K3Pu3SnSe8 (R-3m) / r²SCAN+rVV10 / formation energy: -1.53 eV/atom
zinc blende Si0.5Ge0.5, oxygen in an interstitial position adjacent to a tin substitutional on germanium, alloy in an ordered configuration / HSE (remark: Sn_Ge–O_i(0) can rearrange into a lower defect; shallow levels aren't counted) / only stable charge: 0 e
CoLi17O18 (C2, monoclinic), pair in the middle configuration / MACE-MPA-0 (machine-learned potential) (remark: doubtful: the cells may differ in a second way, such as a distortion that only some of them made, so their differences needn't come from the stated change) / interaction energy of the pair (negative for attraction): -0.812 eV
CsNaZnTe2 (C2/c) / HSE / calculated least direct gap: 2.74 eV / calculated band gap with spin-orbit coupling: 2.55 eV / calculated least direct gap with spin-orbit coupling: 2.55 eV
ClIPa (C2/m, monoclinic) / r²SCAN+rVV10 / electron effective mass: 4.30 m_e
Cd2SSnTe2 (Imm2, orthorhombic) / PET-MAD-S 1.6 (machine-learned potential) / formation energy: -0.43 eV/atom
FeRh5 (P4/mmm, tetragonal), at p = 10 GPa / rMS-RPBEl (remark: not the ground state) / calculated band gap: 0.00 eV
K3PmAc2S6 (C2/m) / r²SCAN+rVV10 / hole mass (at 28° from [101]): 2.2 m_e / hole mass (along b): 2.6 m_e / hole mass (at 13° from [10−1]): 4.2 m_e
B19 PtTi (Pmma, orthorhombic), -1% biaxial strain parallel to (001) / r²SCAN / lowest optical phonon at the zone centre (negative if imaginary): 71.57 cm⁻¹
Ti2Ru4SnGe (I41/amd), (110) surface / r²SCAN / surface energy: 2.28 J/m2
C12H16K2N12O16Zn (C2/m, monoclinic) / r²SCAN+rVV10 / formation energy: -0.89 eV/atom
Bi2CaO4 (C2/m, monoclinic) / r²SCAN+rVV10 / mean on site force constant (Ca): 141 N/m / mean on site force constant (Bi): 223 N/m / mean on site force constant (O): 138 N/m
BaTm2ZnO5 (Pnma) / r²SCAN (remark: 4f levels left out) / energy above hull: 3 meV/atom / density: 8.62 g/cm³
AgBa3BiO6 (R-3c, rhombohedral) / r²SCAN / electron Frohlich coupling: 2.13 / electron polaron binding: 101 meV / electron polaron mass: 0.74 m_e / hole Frohlich coupling: 6.35 / mean longitudinal polar phonon: 46 meV
ZrMo2C (P63/mmc) / r²SCAN+SOC / volume: 15.0 Å³/atom
Al5O7(OH) (P63mc) / r²SCAN / distance to the next valence band: 0.00 eV
ordered In0.25Ga0.75Sb0.25As0.75 (Pm, monoclinic) / GFN1-xTB (tight binding) / lowest optical phonon at the zone centre (negative if imaginary): 19.83 cm⁻¹
In2Se2Te3 (C2/m, monoclinic) / r²SCAN+rVV10 / formation energy: -0.41 eV/atom
Cu15Rh2Y2 (R-3m, rhombohedral) / r²SCAN / width of hyperbolic range: 0.00 eV / mean interband ε2 from 800 to 2500 nm: 56
BO9WY3 (P6_3, hexagonal) / r²SCAN / hole mass (in the ab plane): 7.1 m_e / hole mass (along c): 1.7 m_e
CsRb2SrBr5 (Immm) / r²SCAN+rVV10 / electron density of states mass: 0.41 m_e / effective density of conduction states at 300 K: 6.6e+18 per cm³ / distance to the next conduction band: 1.14 eV / hole mass: 2.0 m_e / hole density of states mass: 9.0 m_e / effective density of valence states at 300 K: 6.7e+20 per cm³
CdZn2Te3 (Cc), (33-1) surface / r²SCAN / surface energy: 0.30 J/m2
MgN4NbSc2 (P2/m, monoclinic) / r²SCAN / interband ε2 (3 eV): 6.8 / interband ε2 (5 eV): 5.9
FeO6Sn2Zn (P1, triclinic), neutral vacancy on the oxygen sublattice, Wyckoff position 1a at (0.55, 0.4, 0.36), O-rich limit / r²SCAN+U / change of net moment: 0.0 μB